Crystal	Space group	Case	Method	Remark	Result
C$_{9}$H$_{6}$FNO$_{3}$S	P$\bar{1}$	-	r2SCAN+rVV10	-	bulk modulus 14 GPa
Tl$_{2}$PaPu$_{2}$S$_{6}$	C2/m	-	r2SCAN+rVV10	-	electron mass (along b) 46 m_e
Cs$_{6}$Au$_{2}$IBr$_{3}$	C2	-	MN15	-	theoretical band gap 4.61 eV
Te_Si substitutional defect at the Si(001)-SiO$_{2}$ interface, graded-interface model	-	1.69×10¹⁴/cm²	DFT-r2SCAN	another sort of site lies lower; energies inside the oxide are probably several eV too high; a lone dopant may differ; an idealized interface; this method failed its lab check	energy relative to the main interface site (in place of Si, in the interior of SiO2) 6.26 eV; energy relative to the main interface site (in place of O, in the interior of SiO2) -0.23 eV
La2TiIr3P4	P-4m2	-	DFT-r2SCAN	-	electrons per atom (filled shells, La 5d) 2.3; band centre from the Fermi level (filled shells, La 5d) -3.25 eV; electrons per atom (filled shells, La 4f) 0.2; band centre from the Fermi level (filled shells, La 4f) -2.08 eV; electrons per atom (filled shells, Ti 3d) 2.9; band centre from the Fermi level (filled shells, Ti 3d) -2.14 eV
NF$_{3}$	Pa$\bar{3}$	-	r2SCAN+rVV10	-	volume 13.7 Å³ per atom
KNaLa$_{2}$Sn$_{4}$O$_{12}$	I4/mmm	-	HSE06@PBE	-	theoretical band gap 3.25 eV
Ca$_{2}$Ag$_{3}$Sn$_{2}$	C2/m	-	DFT-r2SCAN	-	field gradient Vzz (Ca) 0.73 ×10²¹ V/m²; field gradient's asymmetry (Ca) 0.10; quadrupole coupling size (Ca) 0.716 MHz; highest NQR line (Ca) 0.153 MHz; field gradient Vzz (Sn) 14.8 ×10²¹ V/m²; field gradient's asymmetry (Sn) 0.87
Cs$_{2}$PdH$_{2}$(001)	Pnnm	d$_{slab}$ = 16.3 Å	PET-OMat-S+D3(BJ) (machine-learned potential)	-	surface energy 0.25 J/m²
TiSi2-type RuAl$_{2}$(001)/orthorhombic TlAgTe(100), fit 2	-	-	r2SCAN+rVV10 with HSE06 band edges	-	valence offset (film less substrate) 0.630 eV; conduction offset (film less substrate) 0.344 eV
Ca(H$_{2}$PO$_{4}$)$_{2}$·H$_{2}$O	P$\bar{1}$	-	r2SCAN+rVV10	-	vibrational free energy (50 K) 162 meV/atom; vibrational free energy (100 K) 161 meV/atom; vibrational free energy (200 K) 154 meV/atom; vibrational free energy (298 K) 143 meV/atom; vibrational free energy (600 K) 83 meV/atom; vibrational free energy (1000 K) -40 meV/atom
WSiO$_{5}$	Cc	-	r2SCAN+U	-	formation energy -2.56 eV per atom